First-principles data

rhombohedral caesium trifluoride in R-3m
functional: DFT-HSE06
computed E_g^dir: 4.10 eV

CsPt2B2 in C2/m
functional: DFT-r2SCAN
computed band gap E_g: 0.00 eV